* ordered CsYMg0.5Zn0.5Se3 [Amm2, orthorhombic]: r2SCAN mean electron effective mass 0.61 m_e